Calculated properties

CsTeSe3 (P21/c), O on Se's site, site 4e at 0.12 0.6 0.47, in the growth that favours it most by r2SCAN+rVV10 with HSE06 band edges (remark: further charges may be stable) => formation energy for E_F in the middle of the band gap 1.13 eV
GaInO₃ (R3̄, No. 148), N_O, optimal growth conditions for forming the defect by r2SCAN with HSE06 band edges (remark: further charges may be stable) => formation energy for E_F in the middle of the band gap 2.85 eV
CaLu2O4 (Pnma), O vacancy, site 4c at 0.49 0.25 0.29, in the growth that favours it most by r2SCAN with HSE06 band edges (remark: further charges may be stable) => formation energy for E_F in the middle of the band gap -1.10 eV
2H ε-GaSe, Hᵢ, optimal growth conditions for forming the defect by r2SCAN+rVV10 with HSE06 band edges => formation energy for E_F in the middle of the band gap 1.76 eV
O₄PSb (P2₁/m, No. 11), S_O, site 2e, (x, y, z) = (0.39, 0.25, 0.55), μ limit with the lowest defect E_form by r2SCAN+rVV10 with HSE06 band edges (remark: further charges may be stable) => formation energy for E_F in the middle of the band gap 1.00 eV
ordered BeSe₀.₅S₀.₅ (I4̄2d, No. 122), N_S, optimal growth conditions for forming the defect by r2SCAN with HSE06 band edges (remark: further charges may be stable) => formation energy for E_F in the middle of the band gap 0.87 eV
Mg₂S₂SeZn (Cmc2₁, No. 36), Se_S, optimal growth conditions for forming the defect by r2SCAN with HSE06 band edges => formation energy for E_F in the middle of the band gap -0.04 eV
LuO₂Rb (R3̄m, No. 166), Ba_Rb, optimal growth conditions for forming the defect by r2SCAN with HSE06 band edges (remark: further charges may be stable) => formation energy for E_F in the middle of the band gap 0.05 eV